Q: What does r²SCAN give for CdCr2Se3S in Imm2?
A: The heat of formation is -0.88 eV atom⁻¹.